{"formula": "Tl3CrS4", "sg": "I-43m, no. 217", "xc": "r2SCAN", "unit cell volume (16 atoms) [Å³]": 425.8, "volume per atom [Å³]": 26.61}
{"formula": "lanthanum sulfochloride", "sg": "P4/nmm, no. 129", "xc": "PET-OMat-S+D3(BJ) (machine-learned potential)", "volume of the conventional unit cell (6 atoms) [Å³]": 138.7, "volume per atom [Å³]": 23.11}
{"formula": "Y2Si5", "sg": "Pmmn", "xc": "r2SCAN", "cell volume [Å³]": 273.7, "number of formula units Z": 2}
{"formula": "W2VSi2Ge", "sg": "Cmmm", "xc": "r2SCAN", "unit cell volume (Z = 2) [Å³]": 171.0}
{"formula": "BaPtSe", "sg": "Cmcm", "xc": "HSE06", "unit-cell volume (Z = 4) [Å³]": 347.9, "volume per atom [Å³]": 28.99}
{"formula": "hcp technetium", "xc": "r2SCAN", "unit cell volume [Å³]": 28.41, "number of atoms in the cell": 2}
{"formula": "TlLaTe2", "sg": "Fm-3m, no. 225", "xc": "r²SCAN+rVV10", "unit cell volume [Å³]": 504.2, "number of atoms in the cell": 16}
{"formula": "InBr2I", "sg": "C2/m, no. 12", "xc": "rev-vdW-DF2", "unit cell volume [Å³]": 288.9, "number of formula units Z": 2}
{"formula": "ZnNi(CN)2", "sg": "P3m1", "xc": "r2SCAN", "cell volume V [Å³]": 71.04, "number of formula units Z": 1, "volume per atom [Å³]": 11.84}
{"formula": "Sc4AsTe3", "sg": "P-3m1, no. 164", "xc": "r²SCAN+rVV10", "unit cell volume (Z = 1) [Å³]": 190.4}
{"formula": "Fe2CoPt", "sg": "P4mm, no. 99", "xc": "MACE-MPA-0 (machine-learned potential)", "unit cell volume (12 atoms) [Å³]": 154.8, "volume per atom [Å³]": 12.90}
{"formula": "carbon dioxide", "sg": "P6_422, no. 181", "xc": "rev-vdW-DF2", "unit cell volume (Z = 3) [Å³]": 74.59, "volume per atom [Å³]": 8.288}